HSEsol gives Tl3TaS4 (space group P-43m, #215) a magnetic moment of 0.00 μB per formula unit.
r2SCAN+U predicts that Li2MnSi2O6 (space group Fdd2, #43) has a net magnetic moment of 0.00 μB/formula unit.
DFT-r2SCAN predicts that ReCoOs2 (space group Cmcm) has a magnetic moment of 0.00 μB per formula unit.
DFT-r2SCAN predicts that Ga2Al4O7 (space group P-3) has a total magnetic moment per formula unit of 0.00 μB.
DFT-HSE06 predicts that In6TeO12 (space group R-3, #148) has a total spin moment of 0.00 μB per formula unit.
WC predicts that Gd3GaC (space group Pm-3m) (remark: another spin order may be lower) has a magnetic moment of 21.28 μB/formula unit.
DFT-r2SCAN predicts that BaIr3As2 (space group P6/mmm) has a net magnetic moment per f.u. of 0.00 Bohr magnetons.
r2SCAN+rVV10 gives FeIn2SiSe6 (space group C2/c) a magnetic moment of 0.00 μB/formula unit.
rev-vdW-DF2 gives rock-salt SnTe (space group Fm-3m, #225) a magnetic moment of 0.00 μB/formula unit.
PBE+U predicts that GdNi9In2 (space group P4/mbm, #127) (remark: other calculations of this phase find no net moment) has a total magnetic moment of 5.23 μB per formula unit.
r2SCANh gives K4Na3Tl2Lu9O18 (space group C2/m, #12) a magnetic moment of 0.00 μB per formula unit.
r2SCAN+U predicts that Mn3O4F2 (space group P-1, #2) has a total spin moment per formula unit of 0.00 μB.
DFT-r2SCAN predicts that Ti6SnN3 (space group Cmcm, #63) has a total magnetic moment per formula unit of 0.00 μB.
DFT-r2SCAN gives AlB2-type CrB2 (space group P6/mmm, #191) (remark: other calculations of this phase find no net moment) a total magnetic moment of 1.91 μB/formula unit.
DFT-r2SCAN gives Mn5Co (space group C2/m, #12) a total magnetic moment of 0.00 μB/formula unit.
DFT-HSE06 gives LaGaO3 (space group Pm-3m) a total spin moment of 0.00 μB/formula unit.
DFT-r2SCAN gives CuB2S4O16 (space group P-1, #2) a magnetic moment per formula unit of 1.00 μB.
r2SCAN+rVV10 predicts that Cs2U2PuTe6 (space group C2/m, #12) has a magnetic moment per formula unit of 10.00 μB.
DFT-PBE predicts that K2FeAlO4 (space group Pc, #7) has a total magnetic moment per formula unit of 0.00 μB.
PBE+U predicts that GdFe6Ge5Si (space group Cmcm, #63) (remark: another spin order may be lower) has a total spin moment of 3.87 μB/formula unit.
r2SCAN+U predicts that Ni2V2O7 (space group C2/c, #15) has a magnetic moment of 0.00 μB/formula unit.
DFT-r2SCAN predicts that Y2MgPdO5 (space group Pca21) has a total magnetic moment of 0.00 μB/formula unit.
DFT-r2SCAN predicts that Ni3Fe (space group P4/mmm, #123) has a magnetic moment of 4.9 μB/formula unit.
DFT-r2SCAN gives GdZrF7 (space group P21) a total magnetic moment of 0.00 μB/formula unit.